First-principles data

According to PBEsol+SOC, U2OsAl3 (P6_3/mmc) has a magnetic moment of 3.53 μB per formula unit.
At the GGA-PBEsol level, FrMnSb (P4/nmm) shows a total magnetic moment of 0.00 μB per formula unit.
At the r²SCAN+U level, Fe3GaO4F4 (Pmc2_1) shows a magnetic moment of 0.00 μB/formula unit.
At the GGA-PBEsol level, CoPt (C2/m) shows a magnetic moment of 2.20 μB/formula unit.